Crystal, Symmetry, Theory, Remark, Mean first-shell distance at the Au site [Å]
CoAu2Ni3Si6, P4mm, r²SCAN, doubtful: the result may have an error that comes from the set-up or the analysis, 2.805